Simulation summary

crystal; symmetry; functional; remark; result
Ti2MoAl; P4/mmm; MACE-MPA-0 (machine-learned potential); -; "unit cell volume 65.28 Å³; number of formula units Z 1"
La2CrH6; Fm-3m; DFT (r2SCAN); -; "unit cell volume 407.5 Å³; number of formula units Z 4"
1T-PdSe2; P-3m1; DFT (LDA); -; "unit cell volume 56.05 Å³; number of atoms in the cell 3"
Ti4MnCo5; P4/mmm; DFT-PBEsol; -; unit cell volume (10 atoms) 124.3 Å³
AlBiO2; C2/m; TM; -; unit cell volume (8 atoms) 109.0 Å³
NbAsS5; C2; r2SCAN+rVV10; -; "unit cell volume (Z = 8) 1429 Å³; volume per atom 25.52 Å³"
PtSn4; Ccce; DFT-PBE; -; "unit cell volume 507.6 Å³; number of atoms in the cell 20"
diamond cubic Si; Fd-3m; GFN1-xTB (tight binding); -; "unit cell volume 175.9 Å³; number of atoms in the cell 8; volume per atom 21.98 Å³"
Li4Al2Ti5Nb4O25; P1; DFT (r2SCAN); -; "unit cell volume 464.8 Å³; number of atoms in the cell 40"
Fe3NiAs2; Pmn21; DFT-PBEsol; -; "unit cell volume 142.8 Å³; number of atoms in the cell 12; volume per atom 11.90 Å³"
Mg3Cd2Be3S8; Cmm2; DFT (r2SCAN); -; unit cell volume (Z = 2) 635.6 Å³
Ta2Nb2Mo3Pt; Pmmm; r2SCAN+D3(BJ)-ATM; -; unit cell volume (Z = 1) 132.2 Å³
Pb3Ti2O7; I4/mmm; DFT (r2SCAN); -; "unit cell volume 319.2 Å³; number of formula units Z 2; volume per atom 13.30 Å³"
GaGe; I-4m2; SevenNet-0 (machine-learned potential); -; "unit cell volume 76.45 Å³; number of atoms in the cell 4"
Sr2RhFeSn2; P-4m2; DFT-PBEsol; not the ground state; unit cell volume (Z = 1) 151.8 Å³
LiGaH4; I-4; DFT (r2SCAN); -; "unit cell volume 169.0 Å³; number of atoms in the cell 12"
LaZr2Al; Cmcm; DFT-PBEsol; -; "unit cell volume 399.8 Å³; number of atoms in the cell 16"
Li2MgS2; P-3m1; DFT (r2SCAN); -; "unit cell volume 80.35 Å³; number of formula units Z 1"
Cs2LiInI4; P2/m; PET-OMat-S+D3(BJ) (machine-learned potential); -; "unit cell volume (8 atoms) 351.8 Å³; volume per atom 43.97 Å³"
WOCl4; I4; DFT-PBEsol; -; unit cell volume (Z = 2) 302.2 Å³
K2AgBi; Cmcm; DFT-PBE; -; "unit cell volume (Z = 4) 592.0 Å³; volume per atom 37.00 Å³"
α-ScHO2; -; MACE-MPA-0+D3(BJ) (machine-learned potential); -; unit cell volume (16 atoms) 156.1 Å³
In4As3P; P-43m; PBE+D3; -; "unit cell volume 227.4 Å³; number of formula units Z 1"
Sn2SiGe3; P3m1; PET-OMAD-S (machine-learned potential); -; unit cell volume (6 atoms) 156.0 Å³
hexagonal ZnTe; P63mc; Stillinger-Weber (force field); -; "unit cell volume (Z = 2) 113.5 Å³; volume per atom 28.38 Å³"
SrInTa2O6; Fm-3m; DFT (r2SCAN); -; "unit cell volume 524.8 Å³; number of atoms in the cell 40"
La2NiSnO6; P4/mmm; DFT (r2SCAN); -; unit cell volume (Z = 1) 127.6 Å³
Au5Cu; P4/mmm; PET-OMat-S (machine-learned potential); -; "unit cell volume 101.6 Å³; number of atoms in the cell 6; volume per atom 16.93 Å³"
Ru4Cu3Al3; C2/m; PET-OMAD-S (machine-learned potential); -; unit cell volume (Z = 2) 255.6 Å³
ordered In0.5Al0.5N; Pmc21; SevenNet-0 (machine-learned potential); -; "unit cell volume (8 atoms) 104.9 Å³; volume per atom 13.11 Å³"
hcp Ru; -; vdW-DF3-opt2; -; "unit cell volume 27.06 Å³; number of atoms in the cell 2"
BaHfSe3; P-1; r2SCAN+rVV10; -; unit cell volume (10 atoms) 283.3 Å³